DFT results

Q: What does derived from HSE06, and from the study of doping limits (r2SCAN+rVV10, against HSE06's band edges) give for Cu2Al2Si5Se10 in C2, No. 5?
A: The span between the two doping limits is 0.89 eV.

Task: estimate the derived from HSE06, and from the study of doping limits (r2SCAN, against HSE06's band edges) result for h-YInO3.
Answer: span between the two doping limits 3.53 eV